1. Al1 In2 N4 Sc1 [No. 5]: r²SCAN+D3(BJ)-ATM conventional cell volume 359.7 Å³, number of formula units Z 4, volume per atom 11.24 Å³
2. Br3 Cs2 Ge2 I3 [No. 8]: PBEsol conventional cell volume 750.2 Å³, number of atoms in the cell 20